Task: estimate the hybrid DFT (HSE06) result for the vacancy-Ga pair (V_O–Ga_Ge) in rutile GeO2 (remark: shallow levels aren't counted).
Answer: highest stable q 1 e and lowest stable net charge -1 e